crystal & symmetry & theory & result \\
\hline
SnFeAg2Se4 & Pmn2_1 & r2SCAN+rVV10 & average Ag Bader charge 0.33 e; average Fe Bader charge 0.96 e; average Sn Bader charge 1.23 e; average Se Bader charge -0.72 e \\
AuCrSc2C & P4/mmm & DFT (r2SCAN) & average Sc Bader charge 1.68 e; average Cr Bader charge 0.69 e; average Au Bader charge -1.98 e; average C Bader charge -2.07 e \\